Ca2PdCu [P21/m, No. 11] was studied in DFT-r2SCAN, where its bulk modulus equals 46 GPa. KBeAs [P63/mmc, No. 194] was studied in r2SCAN+rVV10, where its bulk modulus equals 44 GPa.